First-principles data

PET-OMat-S (machine-learned potential) predicts that GeIr4Si in Pmn2_1 has an arithmetic mean of the Voigt and Reuss shear moduli of 94.52 GPa, a modulus of elasticity (Hill average) of 252.4 GPa, a Poisson's ratio (Hill) of 0.335, a polycrystalline longitudinal elastic wave velocity vl of 4.741 km s⁻¹, a speed of sound (shear waves, polycrystal) of 2.361 km s⁻¹ and a Debye temperature derived from elastic moduli of 325.8 K.
r2SCAN+SOC gives cubic BaO3Os (at p = 4 GPa) an atomic volume of 12.8 Å³ per atom.